We ran HSE06 on a Mg atom occupying a Ga lattice site (Mg_Ga) in ordered CuGaSe1.5S0.5 (C2, no. 5) and found that its transition level above valence band (0/-1) is 0.05 eV and its transition level below conduction band (0/-1) is 1.49 eV.
We ran DD-RSH-CAM on H in an interstitial position (H_i) in ordered Hg0.5Zn0.5S (Cm, no. 8) and found that its transition level above valence band (+1/0) is 1.91 eV and its transition level below conduction band (+1/0) is 0.00 eV.
When antisite Sb on the Al sublattice (Sb_Al) in ordered In0.75Al0.25Sb (I-42m, no. 121) is calculated with r2SCAN+rVV10 with HSE06 band edges, the transition level above valence band (+2/+1) is 0.34 eV, the transition level below conduction band (+2/+1) is 0.49 eV, the transition level above valence band (+1/0) is 0.67 eV and the transition level below conduction band (+1/0) is 0.16 eV.
We ran HSE06 on a C atom occupying a Si site (C_Si) in non-crystalline SiO2 (site-averaged) (remark: this method failed its lab check; a learned potential made the glass; HSE06 spreads holes too much in silica; often metastable) and found that its transition level above valence band (0/-1) is 7.24 eV and its transition level below conduction band (0/-1) is 0.25 eV.
When a Eu atom occupying a Zn lattice site (Eu_Zn) in O4SiZn2-III is calculated with r2SCAN with HSE06 band edges, the transition level above valence band (+1/0) is 2.89 eV and the transition level below conduction band (+1/0) is 1.81 eV.
When Ga on Be's site in wurtzite BeSe (P63mc) is calculated with r2SCAN with HSE06 band edges, the transition level above valence band (+1/0) is 2.92 eV, the transition level below conduction band (+1/0) is 1.21 eV, the transition level above valence band (0/-1) is 2.99 eV and the transition level below conduction band (0/-1) is 1.13 eV.
When a N atom occupying an O lattice site (N_O) in B3FMg5O9 (Pnma, no. 62) (Wyckoff 8d, x = 0.05, y = 0.55, z = 0.74) is calculated with r2SCAN with HSE06 band edges, the transition level above valence band (0/-1) is 2.99 eV and the transition level below conduction band (0/-1) is 4.28 eV.
We ran r2SCAN with HSE06 band edges on a Mg atom occupying a Cu lattice site (Mg_Cu) in CdCu2SSe3Sn (Cm, no. 8) and found that its transition level above valence band (+1/0) is 0.73 eV and its transition level below conduction band (+1/0) is 0.01 eV.
When the Ti-N pair (Ti_Hf–N_O) in zircon-type HfO4Si is calculated with HSE06, the transition level above valence band (+3/+2) is 1.18 eV, the transition level below conduction band (+3/+2) is 6.06 eV, the transition level above valence band (+2/+1) is 1.32 eV, the transition level below conduction band (+2/+1) is 5.92 eV, the transition level above valence band (+1/0) is 1.84 eV and the transition level below conduction band (+1/0) is 5.40 eV.
We ran HSE06 on Ir on Zn's site in wurtzite ZnO (P63mc) and found that its transition level above valence band (+3/+2) is 0.38 eV, its transition level below conduction band (+3/+2) is 2.15 eV, its transition level above valence band (+1/0) is 2.15 eV and its transition level below conduction band (+1/0) is 0.38 eV.
When interstitial Zr (Zr_i) in Mo2O8Zr (C2/m, no. 12) is calculated with r2SCAN+rVV10 with HSE06 band edges, the transition level above valence band (+4/+3) is 2.88 eV and the transition level below conduction band (+4/+3) is 1.41 eV.
When H in an interstitial position (H_i) in cubic O3Sc2 is calculated with HSE06, the transition level above valence band (+1/-1) is 3.79 eV and the transition level below conduction band (+1/-1) is 1.90 eV.
When a vacancy on the Mg sublattice (V_Mg) in La2MgO6Ti (P21/c, no. 14) is calculated with DD-RSH-CAM, the transition level above valence band (+2/-2) is 1.78 eV and the transition level below conduction band (+2/-2) is 4.46 eV.
We ran r2SCAN with HSE06 band edges on a Zr atom occupying a Lu lattice site (Zr_Lu) in LuNbO4 (P2/c, no. 13) (remark: further charges may be stable) and found that its transition level above valence band (+1/0) is 4.07 eV and its transition level below conduction band (+1/0) is 0.90 eV.
When the Y-P pair (Y_Zr–P_Si) in zircon-type O4SiZr is calculated with r2SCAN, the transition level above valence band (0/-2) is 5.03 eV.
We ran r2SCAN with HSE06 band edges on a Sn atom occupying a C lattice site (Sn_C) in 4H-CSi (2b position, fractional coordinates 1/3, 2/3, 0.44) and found that its transition level above valence band (+3/+2) is 0.28 eV, its transition level below conduction band (+3/+2) is 2.86 eV, its transition level above valence band (+2/+1) is 0.58 eV, its transition level below conduction band (+2/+1) is 2.56 eV, its transition level above valence band (+1/0) is 1.11 eV and its transition level below conduction band (+1/0) is 2.03 eV.
We ran HSE06 on H in an interstitial position (H_i) in BaBiFMg (P4/nmm, no. 129) and found that its transition level above valence band (+1/-1) is 0.44 eV and its transition level below conduction band (+1/-1) is 1.06 eV.
We ran HSE06 on a N atom occupying a S lattice site (N_S) in BeHgS2 (Pna21, no. 33) (Wyckoff position 4a (0.11, 0.16, 0.6)) (remark: further charges may be stable) and found that its transition level above valence band (+1/-1) is 0.69 eV and its transition level below conduction band (+1/-1) is 1.89 eV.
When interstitial Se (Se_i) in SSe2Zn3 (Cc, no. 9) is calculated with HSE06, the transition level above valence band (+2/+1) is 0.44 eV and the transition level below conduction band (+2/+1) is 2.23 eV.
When the Mg-Ge pair (Mg_Al–Ge_Al) in alpha-Al2O3 (R-3c, no. 167) is calculated with r2SCAN, the transition level above valence band (0/-2) is 5.30 eV.
We ran PBE0 on an Y atom occupying a Hf lattice site (Y_Hf) in polar orthorhombic HfO2 (Pca21, no. 29) (remark: the host may rearrange around Y_Hf(+1)) and found that its transition level above valence band (+1/0) is 0.83 eV.
We ran HSE06 on N on O's site in HfW2O8 (P213) (site 12b at 0.04 0.81 0.82) and found that its transition level above valence band (+3/+2) is 2.14 eV and its transition level below conduction band (+3/+2) is 3.30 eV.
When antisite La on the Sc sublattice (La_Sc) in BaLa2O7Sc2 (P42/mnm, no. 136) is calculated with HSE06, the transition level above valence band (+2/+1) is 0.50 eV, the transition level below conduction band (+2/+1) is 4.83 eV, the transition level above valence band (+1/0) is 0.50 eV and the transition level below conduction band (+1/0) is 4.83 eV.
When a Ni atom occupying a Ta lattice site (Ni_Ta) in anosovite-type N5Ta3 (at (0, 0.13, 0.56), Wyckoff 8f) is calculated with HSE06 (remark: further charges may be stable), the transition level above valence band (0/-1) is 0.00 eV, the transition level below conduction band (0/-1) is 2.24 eV, the transition level above valence band (-1/-2) is 0.68 eV, the transition level below conduction band (-1/-2) is 1.56 eV, the transition level above valence band (-2/-3) is 1.05 eV and the transition level below conduction band (-2/-3) is 1.18 eV.